First-principles data

Compound & Space group & Method & Result \\
\hline
Na$_{2}$PtTe$_{2}$ & Cmc2$_{1}$ & r2SCAN+rVV10 & convex hull distance ΔE$_{hull}$ 24 meV per atom; E$_{coh}$ per atom 3.46 eV per atom; density 6.16 g cm⁻³; formation energy with SOC -0.760 eV per atom \\
K4NaInS4 & I222 & derived from HSE06, and from the study of self-trapping (r2SCAN+rVV10, with the carrier's self-interaction removed), with any spin-orbit correction & calculated E$_{g}$ (incl. any SOC shift) − STH level depth 2.15 eV \\